Simulation summary

Within DFT-r2SCAN, Y3O2F5 (Pnma) is found to have an energy above the hull (EAH) of 0.0 meV per atom, a cohesion energy of 6.58 eV atom⁻¹ and a density of 5.04 g/cm³.
Within DFT-r2SCAN, the (221) surface of Ag3CdO4 (Pm-3n) (remark: perhaps lowered by a distortion) is found to have an E<sub>surf</sub> of 0.76 J m-2.
Within rVV10, Al<sub>2</sub>In<sub>2</sub>SeTe<sub>3</sub> (P3m1, trigonal) is found to have a lowest zone-center optical phonon frequency (negative if imaginary) of 17.28 1/cm.
Mo<sub>5</sub>Nb<sub>2</sub>Ti<sub>5</sub> (C2/m, monoclinic) was studied in DFT-r2SCAN, where its mean Ti Bader volume equals 11.2 Å3, its mean Nb Bader volume equals 17.1 Å3 and its mean Mo Bader volume equals 21.0 Å3.
Within DFT-r2SCAN, cubic MoBaO<sub>3</sub> (+2.4% biaxial strain in the (001) plane) (remark: doubtful) is found to have an E<sub>strained</sub> − E<sub>unstrained</sub> of 14.82 meV per atom.
Within PBEsol+DMFT, half-Heusler PtTiGe is found to have a largest long-lived d-shell local moment in the paramagnetic state of 0.020 Bohr magnetons and a maximum equal-time d-shell moment of 1.574 Bohr magnetons.
Zn<sub>2</sub>Sr<sub>2</sub>As<sub>3</sub> (C2/m, monoclinic) was studied in r2SCAN + spin-orbit coupling (remark: The undoped crystal's own electrons and holes change the coefficient by 10 μV/K or more up to 10¹⁹ per cm³ at 600 K and up to 10¹⁹ at 900 K, and the second set's often at heavier doping and lower temperature too. Those values hang on the gap, and on giving electrons and holes the same relaxation time. r2SCAN usually makes a gap too narrow. HSE06 gives these bands a gap of 0.65 eV), where its undoped σ/τ along the least conducting axis at 300 K equals 0.00082 ×10¹⁸ per Ω m s, its undoped σ/τ along the least conducting axis at 600 K equals 0.048 ×10¹⁸ per Ω m s and its undoped σ/τ along the least conducting axis at 900 K equals 0.21 ×10¹⁸ per Ω m s.
The (110) surface of Hf3TaRh2 (P4/mmm) (9.2 Å film) was studied in DFT-r2SCAN, where its E<sub>surf</sub> equals 1.96 J m-2.